Computed values

Formula & Symmetry & System & Method & QP energy gap E$_{g}$ from HSE06-based G0W0 [eV] & G0W0/HSE06 lowest spin-allowed direct bandgap [eV] & CBM exchange splitting (G0W0, HSE06 starting point) [eV] & Energy separation between spin-up and spin-down valence band maxima from one-shot GW on HSE06 [eV] \\
\hline
Fe2GaVO6 & R3 & start: HSE06 & G₀W₀@HSE06 & 2.22 & 2.29 & 1.82 & 1.76 \\